Computed values

1. Hf2TiNb3N6 (P3m1): DFT (LDA) volume of the unit cell (Z = 1) 124.9 Å³